First-principles data

IrSi64 (R-3m), interstitial F; r2SCAN meta-GGA; Eb of one added F atom 2.97 eV; excess volume of the cell with one added F atom over the pristine cell 9.3 Å^3; change in total cell magnetisation on addition of one fluorine atom 0.00 μB